Ag3Sn2Si3P6 (I-43m), temperature: 900, bands: hse06, carriers: holes, doping: 19
functional: strained cells' levels (r2SCAN, without spin-orbit coupling)
hole deformation potential: 3.6 eV

MgCdZn2Te4 (I-42m)
functional: strained cells' levels (r2SCAN, without spin-orbit coupling)
hole deformation potential: 1.3 eV